CoNiPt₂ (Pmmm, No. 47), 1 + 1 superlattice by PBEsol+DMFT → γ_el 48.28 mJ/(mol K²)
K₃O₄Pt₂ (Cmcm, No. 63) by r2SCAN → phonon entropy S_ph(50 K) 30.6 J/(mol K), phonon entropy S_ph(100 K) 90.0 J/(mol K), phonon entropy S_ph(200 K) 186.3 J/(mol K), phonon entropy S_ph(298 K) 258.3 J/(mol K), phonon entropy S_ph(600 K) 401.4 J/(mol K), phonon entropy S_ph(1000 K) 512.1 J/(mol K)
CoNiP (P4/nmm, No. 129) by PBEsol+DMFT → γ_el 2.316 mJ/(mol K²)
As₄BeMgSn₂ (I4̄, No. 82) by r²SCAN+rVV10 → heat capacity at 50 K and constant volume 56.0 J/(mol K), heat capacity at 100 K and constant volume 111.2 J/(mol K), heat capacity at 200 K and constant volume 162.4 J/(mol K), heat capacity at 298 K and constant volume 180.0 J/(mol K), heat capacity at 600 K and constant volume 194.4 J/(mol K), heat capacity at 1000 K and constant volume 197.6 J/(mol K)
AsPSr₂Zn (Cmc2₁, No. 36) by r²SCAN+rVV10 → phonon entropy S_ph(50 K) 23.5 J/(mol K), phonon entropy S_ph(100 K) 68.5 J/(mol K), phonon entropy S_ph(200 K) 138.5 J/(mol K), phonon entropy S_ph(298 K) 185.0 J/(mol K), phonon entropy S_ph(600 K) 269.5 J/(mol K), phonon entropy S_ph(1000 K) 333.0 J/(mol K)
Ca₄Cr₆LiO₂₆Sr₆ (P3̄, No. 147), double counting: following, bands: pbesol, kelvin: 600 by PBEsol+DMFT at 600 K → magnetic-ion contribution to the states at the poorer edge of the DMFT gap (0 if there is no gap or a wide band sets it) 0.00 %, electronic heat capacity coefficient by DMFT 284 mJ/(mol K²)
B₂CoY (Pnma, No. 62) by r2SCAN → phonon entropy S_ph(50 K) 2.8 J/(mol K), phonon entropy S_ph(100 K) 15.6 J/(mol K), phonon entropy S_ph(200 K) 46.0 J/(mol K), phonon entropy S_ph(298 K) 72.8 J/(mol K), phonon entropy S_ph(600 K) 131.2 J/(mol K), phonon entropy S_ph(1000 K) 179.2 J/(mol K)
Ba₅Br₅In (C2/m, No. 12) by r²SCAN+rVV10 → hull distance 74 meV/atom, cohesion energy 3.72 eV/atom, N(E_F) 0.21 per eV per atom, unenhanced Sommerfeld coefficient γ 5.4 mJ/(mol K²), calculated density 4.31 g/cm³